Compound  Symmetry  Functional  Result
Sc3InN4  No. 139  LDA  unit cell volume 180.4 Å³; number of formula units Z 2
Ni4PdPt3  No. 123  r2SCAN  unit cell volume (8 atoms) 104.5 Å³
AlSbOF6  No. 12  r2SCAN  unit cell volume 468.4 Å³; number of formula units Z 4
Hg5S4Se  No. 160  revPBE0  unit cell volume (hexagonal axes) 813.9 Å³; number of formula units Z 3
LaNbVB6  No. 38  r2SCAN  unit cell volume (Z = 2) 198.4 Å³
AlB3N3As  No. 160  PET-OMAD-S (machine-learned potential)  unit cell volume (hexagonal axes) 213.4 Å³; number of formula units Z 3
Ga2GeSe  I-42d  PBEsol  unit cell volume (16 atoms) 381.9 Å³
ordered Sc2Te1.75Se1.25  No. 1  HSE06  unit cell volume 553.1 Å³; number of atoms in the cell 20; volume per atom 27.65 Å³
BaBe2Sb2  No. 164  r2SCAN  unit cell volume (5 atoms) 127.5 Å³; volume per atom 25.50 Å³
rutile GeO2  No. 136  PBEsol  unit cell volume (6 atoms) 56.61 Å³
MnO2  No. 227  B3LYP  unit cell volume (Z = 16) 530.9 Å³; volume per atom 11.06 Å³
CoCu2Sn2  No. 187  PBEsol  unit cell volume 79.14 Å³; number of atoms in the cell 5
Ca3(BO3)2  No. 2  r2SCAN  unit cell volume 127.8 Å³; number of atoms in the cell 11
AlB3As4  No. 25  PBE+D3(BJ)  unit cell volume (Z = 1) 152.5 Å³
KLi2P  No. 160  r2SCAN  unit cell volume (hexagonal axes, 12 atoms) 282.3 Å³
C13H11ClN2O2  P-1  r2SCAN+rVV10  unit cell volume 555.6 Å³; number of formula units Z 2